DFT results

tetragonal Y₄Ru₃Pd (P4/mmm) by r2SCAN => energy above hull 18 meV/atom, cohesive energy 5.41 eV/atom, states at Fermi level 0.49 per eV per atom, unenhanced Sommerfeld coefficient 9.20 mJ/(mol K²), density 7.98 g/cm³
Ag2Zn2Sn (P4/mbm) by r2SCAN => energy above hull 138 meV/atom, cohesive energy 2.29 eV/atom, states at Fermi level 0.32 per eV per atom, unenhanced Sommerfeld coefficient 3.75 mJ/(mol K²), density 8.49 g/cm³, formation energy with spin-orbit coupling 0.100 eV/atom
orthorhombic La₂In₃Sn (Pmm2) by r2SCAN => energy above hull 63 meV/atom, cohesive energy 3.72 eV/atom, states at Fermi level 0.42 per eV per atom, unenhanced Sommerfeld coefficient 6.00 mJ/(mol K²), density 6.97 g/cm³, formation energy with spin-orbit coupling -0.670 eV/atom
hexagonal ScNi₂Ge (P6₃/mmc) by r2SCAN => energy above hull 27 meV/atom, cohesive energy 4.94 eV/atom, states at Fermi level 0.51 per eV per atom, unenhanced Sommerfeld coefficient 4.76 mJ/(mol K²), density 6.91 g/cm³
Ni9Si4B2 (I-42m) by r2SCAN => energy above hull 0.0 meV/atom, cohesive energy 5.32 eV/atom, states at Fermi level 0.33 per eV per atom, unenhanced Sommerfeld coefficient 11.7 mJ/(mol K²), density 7.25 g/cm³
tetragonal Ca₂Zn₃Ga₄Sn (P-4m2) by r2SCAN => energy above hull 51 meV/atom, cohesive energy 2.69 eV/atom, states at Fermi level 0.19 per eV per atom, unenhanced Sommerfeld coefficient 4.5 mJ/(mol K²), density 5.60 g/cm³, formation energy with spin-orbit coupling -0.367 eV/atom
NiInGa2 (Cmcm) by r2SCAN => energy above hull 102 meV/atom, cohesive energy 3.36 eV/atom, states at Fermi level 0.27 per eV per atom, unenhanced Sommerfeld coefficient 2.52 mJ/(mol K²), density 7.99 g/cm³
tetragonal BaRh₂In₂ (I4/mmm) by r2SCAN => energy above hull 36 meV/atom, cohesive energy 4.03 eV/atom, states at Fermi level 0.24 per eV per atom, unenhanced Sommerfeld coefficient 2.80 mJ/(mol K²), density 7.90 g/cm³